Crystal  Space group  Method  Calculated energy difference ΔE (absorption onset minus band gap) [eV]  Direct absorption onset at α = 10 μm⁻¹ [eV]  Direct-transition absorption coefficient α(589 nm) [per μm]  Ideal solar conversion efficiency of a 0.5 micron thick PV cell without phonon-assisted absorption [%]
SrIrO$_{4}$  C2/c  r2SCAN shifted to the HSE06 gap  0.03  2.16  4.2  23.4
SrSnSe$_{2}$  Cm  r2SCAN+rVV10 shifted to the HSE06 gap  0.05  1.52  30  22.2